Simulation summary

DFT-HSE06 gives triclinic C11H14AuCl4NOS (space group No. 2) a computed smallest direct band-gap energy Eg,dir of 2.86 eV, a computed SOC-corrected band gap of 2.90 eV and a computed min. direct gap (incl. SOC) of 2.92 eV. HISS gives rhombohedral RaBaSe2 (space group No. 166) a computed electronic band gap of 3.20 eV. r²SCAN+rVV10 shifted to the HSE06 gap gives tetragonal CuGa5Te8 (space group No. 111) a refractive index perpendicular to the c axis at 589 nm of 3.42 and a refractive index along the c axis at 589 nm of 3.97. DFT-r2SCAN predicts that Li4SnRuO6 (space group C2) has a net magnetic moment μ of 0.17 Bohr magnetons per atom. r²SCAN+U predicts that monoclinic Sr2CoScO5 (space group No. 4) has a modulus of the scandium nuclear quadrupole coupling e²Qq/h of 17.2 MHz and a highest nuclear quadrupole resonance frequency of scandium of 3.66 MHz. HSE06+SOC predicts that p-type transport in monoclinic Y2MgZrO6 (space group No. 14) has a peak relaxation-time-normalized power factor at 300 K of 10 ×10¹⁰ W/(m K² s), a peak relaxation-time-normalized power factor at 600 K of 20 ×10¹⁰ W/(m K² s) and a peak relaxation-time-normalized power factor at 900 K of 23 ×10¹⁰ W/(m K² s). r²SCAN+U gives RbTl2MoF6 (space group P21/c) a distance between the nearest molybdenum and fluorine atoms of 2.07 Å, a distance between the nearest thallium and fluorine atoms of 2.72 Å and a distance between the nearest rubidium and fluorine atoms of 2.74 Å. DFT-r2SCAN predicts that SmRu2 (space group P63/mmc) has a mean on-site interatomic force constant (IFC) for Sm of 117 N/m and a mean on-site interatomic force constant (IFC) for Ru of 119 N/m. BEEF-vdW predicts that tetragonal Co5Mo3 (space group No. 123) (remark: doubtful: it includes the strain energy of another functional's geometry) has a formation energy of 0.16 eV/atom. DFT-r2SCAN predicts that Rb3P6N11 (space group P4132) (at 600 K) has a lattice heat conductivity of 1.8 W/(m·K), a kL (no isotope scattering) of 1.8 W/(m·K), a lattice thermal conductivity at a crystallite size of 100 nm of 1.6 W/(m·K), a lattice thermal diffusivity αL of 0.76 mm²/s, a constant-volume heat capacity of 2.38 MJ/(m³ K) and a mode-heat-capacity-weighted average anharmonic linewidth as a percentage of frequency of 1.8. r²SCAN+D4 gives monoclinic CdInGaSe2Te2 (space group No. 5) (at 4 GPa) a frequency of the lowest Γ-point optical mode (negative values denote imaginary frequencies) of 48.65 cm⁻¹, a one-third of the trace of the high-frequency dielectric tensor of 7.995 and a n∞ (orientational average) of 2.828. r²SCAN+rVV10 predicts that C2/m CuAl(11-2) on I-42d AgInS2(101) has a shortest film–substrate distance of 2.29 Å and an interfacial dipole shift of -0.52 eV.